Formula & Space group & System & Method & (-2/-1) double acceptor level above the valence band [eV] & (-2/-1) double acceptor level below the conduction band [eV] \\
\hline
CaZn(CO3)2 & R-3 & Ca vacancy & r2SCAN with HSE06 band edges & 2.04 & 4.14 \\